Calculated properties

| formula | theory | remark | static permittivity of the film's bulk crystal along the normal | electronic permittivity of the film's bulk crystal along the normal |
|---|---|---|---|---|
| cubic FeCo(110) with a cubic MgO(100) overlayer | r2SCAN+rVV10 | this method missed its lab check | 9.38 | 3.01 |
| cubic Mo(100) with a triclinic HfZrO4(001) overlayer | r2SCAN+rVV10 | this method missed its lab check | 15.5 | 4.53 |